DFT results

compound; symmetry; case; functional; result
VFe5Rh6 intermetallic; P2/m, no. 10; -; r²SCAN; "states at the Fermi level per eV per atom of its element (V 3d) 1.16; states at the Fermi level per eV per atom of its element (Fe 3d) 0.66; states at the Fermi level per eV per atom of its element (Rh 4d) 0.34"
magnesium mercury zinc telluride (MgHg2ZnTe4); Pmm2, no. 25; -; B3LYP; calculated band gap 1.4 eV
silver zinc indium sulfide (Ag2ZnIn2S5); Cm, no. 8; (010) facet, t_film = 7.9 Å; PBEsol; surface ionization energy 5.6 eV
Ti7Sn4 intermetallic; R-3m, no. 166; -; r²SCAN; "plasma frequency 1.58 eV; rms Fermi velocity 1.95 ×10⁵ m/s; resistivity times mean free path 43.0 ×10⁻¹⁶ Ω m²; lowest plasma frequency 0.71 eV; highest plasma frequency 1.88 eV; resistivity times mean free path along best axis 31.8 ×10⁻¹⁶ Ω m²"